compound; space group; system; theory; result
InSn₂Br₅; I4/mcm; electrons in the conduction band; HSE06 with spin–orbit coupling; highest power factor over relaxation time (with a coefficient of at least 100 microvolt per K, 600 K) 18 ×10¹⁰ W/(m K² s)
Ba₄HfTi₃O₁₂; I4mm; electrons in the conduction band; r²SCAN with spin–orbit coupling; highest power factor over relaxation time (with a coefficient of at least 100 microvolt per K, 300 K) 8.4 ×10¹⁰ W/(m K² s)